compound & space group & case & theory & result \\
\hline
Mn4Ni5Zn & P4/mmm & - & DFT-r2SCAN & μ_0M_s 1.85 T; spin polarisation at the Fermi level -23 % \\
intermetallic TiIrCuZn & F-43m & Ir-193 Moessbauer spectrometry & DFT-r2SCAN & Ir IS vs. Ir metal 1.38 mm/s; QS(Ir) 0.00 mm/s \\